Computed values

Within r2SCAN+rVV10, TlLaTeSe [R3m, No. 160] is found to have a hole effective mass in the ab plane of 0.40 m_e and a m_h* along c of 0.25 m_e.